Calculated properties

Task: estimate the r²SCAN result for Ca5Ge3H [I4/mcm].
Answer: unit cell volume (36 atoms) 860.8 Å³

Q: What does r²SCAN give for Pb3Zn2S5 [C2/m]?
A: The unit cell volume (20 atoms) is 503.0 Å³.

Q: What does PET-OMAD-S+D3(BJ) (machine-learned potential) give for Ge5C3 [I-42m]?
A: The unit-cell volume (Z = 2) is 221.9 Å³ and the volume per atom is 13.87 Å³.

Q: What does r²SCAN give for LaRh [P6_3/mmc]?
A: The volume of the unit cell (Z = 2) is 102.8 Å³ and the volume per atom is 25.69 Å³.

Task: estimate the r2SCAN+rVV10 result for CsNaLiBi [P-3m1].
Answer: volume of the conventional unit cell (Z = 2) 280.2 Å³ and volume per atom 35.03 Å³

Task: estimate the r²SCAN result for Ag2InGe [P4/mmm].
Answer: volume of the unit cell (Z = 1) 76.68 Å³ and volume per atom 19.17 Å³

Q: What does HSEsol give for Mg8CdBe7Te16 [I-4]?
A: The unit cell volume (64 atoms) is 1772 Å³.

Task: estimate the rev-vdW-DF2 result for HfZrS4 [C2/m].
Answer: unit cell volume (24 atoms) 534.8 Å³

Q: What does PET-OMat-S (machine-learned potential) give for Fe2Pd6Cu [Fmmm]?
A: The unit cell volume (36 atoms) is 519.2 Å³.

Q: What does r2SCAN+rVV10 give for Ga2ZrSe4 [R3m]?
A: The volume of the unit cell (hexagonal axes) is 523.5 Å³, the number of formula units Z is 3 and the volume per atom is 24.93 Å³.

Task: estimate the AM05 result for LiNbO3 [P4mm].
Answer: unit cell volume 62.79 Å³ and number of formula units Z 1

Task: estimate the SevenNet-0 (machine-learned potential) result for MgZn2O3 [R3].
Answer: unit cell volume (hexagonal axes) 444.6 Å³ and number of atoms in the cell 36

Task: estimate the r2SCAN+D3(BJ) result for MoReS2Te2 [Cm].
Answer: cell volume V 516.2 Å³ and number of atoms in the cell 24

Q: What does r2SCAN+rVV10 give for SrZnSn2O6 [P4_2/nmc]?
A: The conventional cell volume (40 atoms) is 481.6 Å³.

Task: estimate the r2SCAN+rVV10 result for TiMnRu4Sb2 [P4/mmm].
Answer: unit cell volume 120.2 Å³ and number of atoms in the cell 8

Task: estimate the r²SCAN result for Li3Zn2PN4 [I-42m].
Answer: conventional cell volume 189.0 Å³ and number of atoms in the cell 20